First-principles data

r²SCAN+rVV10 predicts that Li2ZnSn in F-43m has a crystallographic density D$_{x}$ of 4.93 g/cm³, an energy relative to competing phases of -17 meV per atom, a cohesion energy of 2.45 eV/atom and a D(E$_{F}$) of 0.02 per eV per atom.
DFT-PBE gives CaLa2TiO6 in P21/c a crystallographic density D$_{x}$ of 5.54 g/cm³, an energy relative to competing phases of 33 meV per atom and a cohesion energy of 6.72 eV/atom.